According to HSE06, NaLi2CeI6 in R3 has a computed lowest direct bandgap of 4.17 eV.
According to HSE06, C20H15NS in P21 has a computed lowest direct bandgap of 3.41 eV and a computed fundamental gap including spin–orbit effects of 3.35 eV.
At the HSE06 level, Ag2ZnSiO4 in #7 shows a computed lowest direct bandgap of 2.35 eV and a computed fundamental gap including spin–orbit effects of 2.19 eV.
At the HSE06 level, Rb2TeCl2F4 in #139 shows a computed lowest direct bandgap of 3.93 eV, a computed fundamental gap including spin–orbit effects of 3.81 eV and a computed Eg^dir (with SOC) of 3.81 eV.